We ran r2SCAN on CuSc5Se8 [F-43m] and found that its phonon cutoff frequency is 308 cm^-1, its zone-center wavenumber νLO of the highest longitudinal mode is 308 cm^-1, its average phonon wavenumber is 160 cm^-1, its Debye temperature from the first moment of the phonon density of states is 306 K, its width of the largest phonon bandgap is 11 cm^-1 and its E_ZPE is 29.7 meV/atom.